DFT results

V5CrSi2 (P-4m2) by r²SCAN => E_hull 1 meV/atom, atomisation energy per atom 5.00 eV/atom, D(EF) 1.13 per eV per atom, band-structure Sommerfeld coefficient γ_band 21.28 mJ/(mol K²), density 6.00 g/cm3
Mg5AgAu4 (P4/mmm) by r²SCAN => E_hull 7 meV/atom, atomisation energy per atom 3.04 eV/atom, D(EF) 0.27 per eV per atom, band-structure Sommerfeld coefficient γ_band 6.5 mJ/(mol K²), density 9.60 g/cm3, formation energy E_f calculated with spin–orbit coupling (SOC) -0.540 eV/atom
Hf4RhCd (P4/mmm), constrained to the Hf4RhIn lattice by PBEsol+DMFT => coefficient of the T-linear term in the electronic heat capacity 10.008 mJ/(mol K²)
VMoCo6 (P4/mmm) by r²SCAN => E_hull 125 meV/atom, atomisation energy per atom 4.75 eV/atom, D(EF) 0.39 per eV per atom, band-structure Sommerfeld coefficient γ_band 7.44 mJ/(mol K²), density 9.42 g/cm3
ordered Hg0.5Cd0.5S (P3m1) by r2SCAN+rVV10 => heat capacity at 50 K and constant volume 20.0 J/(mol K), heat capacity at 100 K and constant volume 31.6 J/(mol K), heat capacity at 200 K and constant volume 43.2 J/(mol K), heat capacity at 298 K and constant volume 46.6 J/(mol K), heat capacity at 600 K and constant volume 49.0 J/(mol K), heat capacity at 1000 K and constant volume 49.6 J/(mol K)
Mg2GaPN4 (Pmn2_1) by r²SCAN => vibrational entropy S_vib at T = 50 K 2.4 J/(mol K), vibrational entropy S_vib at T = 100 K 16.0 J/(mol K), vibrational entropy S_vib at T = 200 K 58.4 J/(mol K), vibrational entropy S_vib at T = 298 K 101.6 J/(mol K), vibrational entropy S_vib at T = 600 K 209.6 J/(mol K), vibrational entropy S_vib at T = 1000 K 303.2 J/(mol K)
SrRhPdSn2 (P4/nmm) by r²SCAN => E_hull 3 meV/atom, atomisation energy per atom 4.28 eV/atom, D(EF) 0.53 per eV per atom, band-structure Sommerfeld coefficient γ_band 6.25 mJ/(mol K²), density 7.79 g/cm3, formation energy E_f calculated with spin–orbit coupling (SOC) -0.706 eV/atom
Sr2Pd4Ga3Bi (P-4m2) by r²SCAN => E_hull 125 meV/atom, atomisation energy per atom 3.78 eV/atom, D(EF) 0.41 per eV per atom, band-structure Sommerfeld coefficient γ_band 9.6 mJ/(mol K²), density 7.96 g/cm3, formation energy E_f calculated with spin–orbit coupling (SOC) -0.689 eV/atom
Mg3CuGa2 (Pnma) by r²SCAN => E_hull 42 meV/atom, atomisation energy per atom 2.60 eV/atom, D(EF) 0.27 per eV per atom, band-structure Sommerfeld coefficient γ_band 3.90 mJ/(mol K²), density 4.24 g/cm3
PrCdGa (P-62m) by r²SCAN => E_hull 9 meV/atom, D(EF) 0.13 per eV per atom, band-structure Sommerfeld coefficient γ_band 0.93 mJ/(mol K²), density 7.42 g/cm3
Y2RuGe2 (C2/m) by r²SCAN => E_hull 1 meV/atom, atomisation energy per atom 5.34 eV/atom, D(EF) 0.50 per eV per atom, band-structure Sommerfeld coefficient γ_band 5.85 mJ/(mol K²), density 6.83 g/cm3
LaY4Cu5 (P4/mmm) by r²SCAN => E_hull 30 meV/atom, atomisation energy per atom 4.18 eV/atom, D(EF) 0.61 per eV per atom, band-structure Sommerfeld coefficient γ_band 14.3 mJ/(mol K²), density 6.30 g/cm3
Y2Ni3PdAs4 (P-4m2) by r²SCAN => E_hull 58 meV/atom, atomisation energy per atom 4.63 eV/atom, D(EF) 0.36 per eV per atom, band-structure Sommerfeld coefficient γ_band 8.5 mJ/(mol K²), density 7.62 g/cm3
NbAgAu3 (Cm) by PBEsol+DMFT => coefficient of the T-linear term in the electronic heat capacity 15.045 mJ/(mol K²)
NaCaLaH6 (P3) by r²SCAN => heat capacity at 50 K and constant volume 27.0 J/(mol K), heat capacity at 100 K and constant volume 54.0 J/(mol K), heat capacity at 200 K and constant volume 85.5 J/(mol K), heat capacity at 298 K and constant volume 118.8 J/(mol K), heat capacity at 600 K and constant volume 180.9 J/(mol K), heat capacity at 1000 K and constant volume 207.0 J/(mol K)
PtHfIrO6 (Pmn2_1) by PET-OMat, harmonic, on a structure that the potential relaxed and DFT didn't => first phononic band gap edge ratio from a machine-learned interatomic potential (upper/lower, 1 when there is no gap) 1, ZPE (MLIP) 70.3 meV/atom, MLIP vibrational entropy S_vib at 298 K 167.4 J/(mol K)
LaCuO3 (R-3c), under biaxial strain of -0.5% in the (10-10) plane by PBEsol+DMFT => coefficient of the T-linear term in the electronic heat capacity 3.640 mJ/(mol K²)
V6CN2 (P4_2/mnm) by r²SCAN => E_hull 86 meV/atom, atomisation energy per atom 5.86 eV/atom, D(EF) 0.91 per eV per atom, band-structure Sommerfeld coefficient γ_band 19.35 mJ/(mol K²), density 5.96 g/cm3
Zr2Pt3Zn (P4mm) by r²SCAN => E_hull 40 meV/atom, atomisation energy per atom 6.00 eV/atom, D(EF) 0.37 per eV per atom, band-structure Sommerfeld coefficient γ_band 5.22 mJ/(mol K²), density 13.26 g/cm3, formation energy E_f calculated with spin–orbit coupling (SOC) -0.987 eV/atom
MnNbO4 (C2/m) by r2SCAN+U => vibrational entropy S_vib at T = 50 K 5.4 J/(mol K), vibrational entropy S_vib at T = 100 K 24.0 J/(mol K), vibrational entropy S_vib at T = 200 K 70.2 J/(mol K), vibrational entropy S_vib at T = 298 K 110.4 J/(mol K), vibrational entropy S_vib at T = 600 K 199.2 J/(mol K), vibrational entropy S_vib at T = 1000 K 271.2 J/(mol K)
Nb7O13 (P-1) by r²SCAN => E_hull 63 meV/atom, atomisation energy per atom 6.78 eV/atom, D(EF) 0.13 per eV per atom, band-structure Sommerfeld coefficient γ_band 6.2 mJ/(mol K²), density 6.02 g/cm3
ScHf2TiP4 (P2/m) by r²SCAN => E_hull 61 meV/atom, atomisation energy per atom 5.79 eV/atom, D(EF) 0.36 per eV per atom, band-structure Sommerfeld coefficient γ_band 6.80 mJ/(mol K²), density 6.80 g/cm3, formation energy E_f calculated with spin–orbit coupling (SOC) -1.416 eV/atom
La6In2Ge (P-62m) by r²SCAN => E_hull 11 meV/atom, atomisation energy per atom 4.16 eV/atom, D(EF) 0.73 per eV per atom, band-structure Sommerfeld coefficient γ_band 15.39 mJ/(mol K²), density 6.29 g/cm3
PtSiP (P2_1/c), element: Pt by harmonic phonons in HSE06 (as a correction to r2SCAN's) => high-to-low edge ratio of the lowest-lying vibrational band gap with the HSE06 hybrid functional (1 for a gapless spectrum) 1.27, harmonic ZPVE at the HSE06 level 52.1 meV/atom, HSE06 vibrational entropy S_vib at 298 K 68.4 J/(mol K), heat capacity at 298 K in the harmonic approximation (HSE06) 63.0 J/(mol K), average vibrational frequency of Pt (HSE06) 147 cm-1, HSE06-calculated mean force constant of the platinum sublattice 296 N/m